Simulation summary

orthorhombic BaCaMgP2 [Cmc21, #36]
functional: r2SCAN+rVV10
density-of-states mass of conduction electrons: 0.49 m₀
Nc at 300 K: 8.6e+18 cm^-3
splitting between the lowest and second-lowest conduction bands: 1.29 eV
effective mass of holes: 0.55 m₀
density of states effective mass of holes: 0.70 m₀
hole effective density of states (Nv) at 300 K: 1.5e+19 cm^-3

monoclinic LiTl3Np2Te6 [C2/m, #12]
functional: r2SCAN+rVV10
density-of-states mass of conduction electrons: 13 m₀
Nc at 300 K: 1.1e+21 cm^-3
energy separation to the next conduction band of the same spin: 0.00 eV
effective mass of holes: 1.0 m₀
density of states effective mass of holes: 1.4 m₀
hole effective density of states (Nv) at 300 K: 4e+19 cm^-3

orthorhombic K2VF5 [Immm, #71]
functional: r2SCAN+U
density-of-states mass of conduction electrons: 37 m₀
Nc at 300 K: 5.7e+21 cm^-3
energy separation to the next conduction band of the same spin: 1.25 eV
density of states effective mass of holes: 38 m₀
hole effective density of states (Nv) at 300 K: 5.8e+21 cm^-3
valence-band separation Ev1 − Ev2 within the VBM spin channel: 0.00 eV

cubic NaCu3TiTe4 [P-43m, #215]
functional: r2SCAN+rVV10
density-of-states mass of conduction electrons: 3.9 m₀
Nc at 300 K: 2e+20 cm^-3
splitting between the lowest and second-lowest conduction bands: 0.14 eV
effective mass of holes: 0.66 m₀
density of states effective mass of holes: 1.6 m₀
hole effective density of states (Nv) at 300 K: 5e+19 cm^-3

RbNpF6 [R-3]
functional: r2SCAN meta-GGA
density-of-states mass of conduction electrons: 37 m₀
Nc at 300 K: 5.6e+21 cm^-3
energy separation to the next conduction band of the same spin: 0.00 eV
energy separation to the opposite-spin conduction band minimum: 0.47 eV
density of states effective mass of holes: 27 m₀
hole effective density of states (Nv) at 300 K: 3.4e+21 cm^-3

orthorhombic Ba4Mn3O10 [Cmce, #64]
functional: r2SCAN+U
density-of-states mass of conduction electrons: 18 m₀
Nc at 300 K: 1.9e+21 cm^-3
energy separation to the next conduction band of the same spin: 0.00 eV
effective mass of holes: 8.9 m₀
density of states effective mass of holes: 11 m₀
hole effective density of states (Nv) at 300 K: 9.1e+20 cm^-3

monoclinic GeP7 [P21/c, #14]
functional: r2SCAN meta-GGA
density-of-states mass of conduction electrons: 1.8 m₀
Nc at 300 K: 6.2e+19 cm^-3
splitting between the lowest and second-lowest conduction bands: 0.00 eV
effective mass of holes: 0.60 m₀
density of states effective mass of holes: 0.75 m₀
hole effective density of states (Nv) at 300 K: 1.6e+19 cm^-3

LiTlTc2O8 [C2/m]
functional: r2SCAN meta-GGA
density-of-states mass of conduction electrons: 1.8 m₀
Nc at 300 K: 5.9e+19 cm^-3
splitting between the lowest and second-lowest conduction bands: 0.23 eV
effective mass of holes: 1.6 m₀
density of states effective mass of holes: 3.0 m₀
hole effective density of states (Nv) at 300 K: 1.3e+20 cm^-3

monoclinic YHfF7 [P21, #4]
functional: r2SCAN meta-GGA
density-of-states mass of conduction electrons: 3.0 m₀
Nc at 300 K: 1.3e+20 cm^-3
splitting between the lowest and second-lowest conduction bands: 0.04 eV
effective mass of holes: 20 m₀
density of states effective mass of holes: 17 m₀
hole effective density of states (Nv) at 300 K: 1.7e+21 cm^-3

rhombohedral ordered In0.5Al0.5As [R3m, #160]
functional: r2SCAN+rVV10
density-of-states mass of conduction electrons: 0.082 m₀
Nc at 300 K: 5.9e+17 cm^-3
splitting between the lowest and second-lowest conduction bands: 0.67 eV
effective mass of holes: 0.40 m₀
density of states effective mass of holes: 1.0 m₀
hole effective density of states (Nv) at 300 K: 2.7e+19 cm^-3

trigonal AsTeCl [P3m1, #156]
functional: r2SCAN+rVV10
density-of-states mass of conduction electrons: 0.25 m₀
Nc at 300 K: 3.2e+18 cm^-3
splitting between the lowest and second-lowest conduction bands: 0.59 eV
effective mass of holes: 0.84 m₀
density of states effective mass of holes: 1.7 m₀
hole effective density of states (Nv) at 300 K: 5.6e+19 cm^-3

monoclinic Cs2TlSb [P21/m, #11]
functional: r2SCAN+rVV10
density-of-states mass of conduction electrons: 1.4 m₀
Nc at 300 K: 4.3e+19 cm^-3
splitting between the lowest and second-lowest conduction bands: 0.31 eV
effective mass of holes: 1.3 m₀
density of states effective mass of holes: 2.2 m₀
hole effective density of states (Nv) at 300 K: 8.4e+19 cm^-3

monoclinic C8H8O3 [Cc, #9]
functional: r2SCAN+rVV10
density-of-states mass of conduction electrons: 5.1 m₀
Nc at 300 K: 2.9e+20 cm^-3
splitting between the lowest and second-lowest conduction bands: 0.22 eV
effective mass of holes: 8.4 m₀
density of states effective mass of holes: 11 m₀
hole effective density of states (Nv) at 300 K: 9.5e+20 cm^-3

Fr2LiEuCl6 [Fm-3m]
functional: r2SCAN+rVV10
density-of-states mass of conduction electrons: 3.4 m₀
Nc at 300 K: 1.6e+20 cm^-3
energy separation to the opposite-spin conduction band minimum: 4.09 eV
effective mass of holes: 2.5 m₀
density of states effective mass of holes: 4.6 m₀
hole effective density of states (Nv) at 300 K: 2.5e+20 cm^-3

monoclinic Sr3Co2TaO9 [C2, #5]
functional: r2SCAN+U
density-of-states mass of conduction electrons: 2.5 m₀
Nc at 300 K: 1e+20 cm^-3
energy separation to the next conduction band of the same spin: 0.73 eV
effective mass of holes: 1.0 m₀
density of states effective mass of holes: 1.8 m₀
hole effective density of states (Nv) at 300 K: 6.1e+19 cm^-3

Si2ON2 [Cmc21]
functional: r2SCAN meta-GGA
density-of-states mass of conduction electrons: 0.46 m₀
Nc at 300 K: 7.9e+18 cm^-3
splitting between the lowest and second-lowest conduction bands: 1.33 eV
effective mass of holes: 2.9 m₀
density of states effective mass of holes: 2.9 m₀
hole effective density of states (Nv) at 300 K: 1.3e+20 cm^-3

monoclinic SrCdP4O12 [P21/c, #14]
functional: r2SCAN meta-GGA
density-of-states mass of conduction electrons: 0.56 m₀
Nc at 300 K: 1e+19 cm^-3
splitting between the lowest and second-lowest conduction bands: 0.51 eV
effective mass of holes: 48 m₀
density of states effective mass of holes: 23 m₀
hole effective density of states (Nv) at 300 K: 2.7e+21 cm^-3

triclinic SrCaSmBiO6 [P-1, #2]
functional: r2SCAN meta-GGA
density-of-states mass of conduction electrons: 0.64 m₀
Nc at 300 K: 1.3e+19 cm^-3
splitting between the lowest and second-lowest conduction bands: 0.07 eV
effective mass of holes: 2.8 m₀
density of states effective mass of holes: 5.0 m₀
hole effective density of states (Nv) at 300 K: 2.8e+20 cm^-3

monoclinic PtAuTeO6 [C2/c, #15]
functional: r2SCAN meta-GGA
density-of-states mass of conduction electrons: 3.1 m₀
Nc at 300 K: 1.4e+20 cm^-3
energy separation to the next conduction band of the same spin: 0.01 eV
effective mass of holes: 2.7 m₀
density of states effective mass of holes: 6.1 m₀
hole effective density of states (Nv) at 300 K: 3.7e+20 cm^-3

trigonal AcPdTeO6 [P-31c, #163]
functional: r2SCAN meta-GGA
density-of-states mass of conduction electrons: 4.5 m₀
Nc at 300 K: 2.4e+20 cm^-3
energy separation to the next conduction band of the same spin: 0.00 eV
effective mass of holes: 13 m₀
density of states effective mass of holes: 11 m₀
hole effective density of states (Nv) at 300 K: 8.8e+20 cm^-3

orthorhombic RbLi2(NH2)3 [Cmcm, #63]
functional: r2SCAN+rVV10
density-of-states mass of conduction electrons: 0.49 m₀
Nc at 300 K: 8.5e+18 cm^-3
splitting between the lowest and second-lowest conduction bands: 1.54 eV
effective mass of holes: 2.0 m₀
density of states effective mass of holes: 4.0 m₀
hole effective density of states (Nv) at 300 K: 2e+20 cm^-3

triclinic C3H7O2N [P-1, #2]
functional: r2SCAN+rVV10
density-of-states mass of conduction electrons: 5.8 m₀
Nc at 300 K: 3.5e+20 cm^-3
splitting between the lowest and second-lowest conduction bands: 0.08 eV
effective mass of holes: 13 m₀
density of states effective mass of holes: 11 m₀
hole effective density of states (Nv) at 300 K: 8.8e+20 cm^-3

cubic PaCu4Ag [F-43m, #216]
functional: r2SCAN meta-GGA
density-of-states mass of conduction electrons: 33 m₀
Nc at 300 K: 4.8e+21 cm^-3
splitting between the lowest and second-lowest conduction bands: 0.00 eV
effective mass of holes: 0.97 m₀
density of states effective mass of holes: 3.3 m₀
hole effective density of states (Nv) at 300 K: 1.5e+20 cm^-3

orthorhombic NiSiSe [Pca21, #29]
functional: r2SCAN meta-GGA
density-of-states mass of conduction electrons: 1.2 m₀
Nc at 300 K: 3.2e+19 cm^-3
splitting between the lowest and second-lowest conduction bands: 0.12 eV
effective mass of holes: 0.36 m₀
density of states effective mass of holes: 1.0 m₀
hole effective density of states (Nv) at 300 K: 2.7e+19 cm^-3